Simulation summary

## tetragonal LaO₂SbY (I4mm)
r2SCAN results
N(EF): 0.15 per eV per atom

## tetragonal Al₄RhRu₃ (I4/mmm)
r2SCAN results
N(EF): 0.54 per eV per atom

## Chevrel phase Mo₆NpSe₈ (R3̄)
r2SCAN results
N(EF): 0.55 per eV per atom

## CrRh2Ir (P4/mmm)
r2SCAN results
N(EF): 0.90 per eV per atom

## monoclinic Au₄Ba₇Cu (Cm)
r2SCAN results
N(EF): 0.67 per eV per atom

## orthorhombic CoCrNi₆ (Amm2)
r2SCAN results
N(EF): 1.00 per eV per atom

## ScMgRh4In2 (P4/mmm)
r2SCAN results
N(EF): 0.22 per eV per atom

## AgReBr6 (R-3)
r2SCAN+rVV10 results
N(EF): 0.43 per eV per atom

## tetragonal Cu₃La₂Zn₅ (P4̄m2)
r2SCAN results
N(EF): 0.70 per eV per atom

## monoclinic Cu₅La₄Ni₂ (P2/m)
r2SCAN results
N(EF): 0.68 per eV per atom

## monoclinic Au₃Ba₃Sr₂ (Cm)
r2SCAN results
N(EF): 0.76 per eV per atom

## monoclinic Ca₃Cu₂Ge₄ (C2/m)
r2SCAN results
N(EF): 0.37 per eV per atom

## CrPd12Pt3 (P4/mmm)
r2SCAN results
N(EF): 1.34 per eV per atom

## trigonal H₂Pu₂SeTe (P3̄m1)
r2SCAN results
N(EF): 0.35 per eV per atom

## tetragonal Au₃GaLa₂Zn₄ (P4̄m2)
r2SCAN results
N(EF): 0.61 per eV per atom

## cubic AlIrV₆ (Pm3̄)
r2SCAN results
N(EF): 0.86 per eV per atom

## tetragonal AgAu₄Y₅ (P4/mmm)
r2SCAN results
N(EF): 0.52 per eV per atom

## orthorhombic As₂LiMnNa₂ (Ibam)
r2SCAN results
N(EF): 0.22 per eV per atom

## PdSe2 (Pnnm)
r2SCAN results
N(EF): 0.58 per eV per atom

## tetragonal Al₃BaSi (I4mm)
r2SCAN results
N(EF): 0.31 per eV per atom

## Mg5Ga2As6 (Pbam)
r2SCAN results
N(EF): 0.018 per eV per atom

## rhombohedral NiRh₂Y₄ (R3̄m)
r2SCAN results
N(EF): 0.47 per eV per atom

## monoclinic BiGa₂Sc₈ (C2/m)
r2SCAN results
N(EF): 0.75 per eV per atom

## orthorhombic Au₆PdSn (Amm2)
r2SCAN results
N(EF): 0.35 per eV per atom